Calculated properties

film of BaO (100) on KMnF₃ (100) | r²SCAN+rVV10 with HSE06 band edges | valence offset (film less substrate): 0.701 eV | conduction offset (film less substrate): -1.15 eV
film of Na₂PtO₂ (001) on MgSb₂O₆ (100) | r²SCAN+rVV10 with HSE06 band edges | valence offset (film less substrate): 1.06 eV | conduction offset (film less substrate): 0.977 eV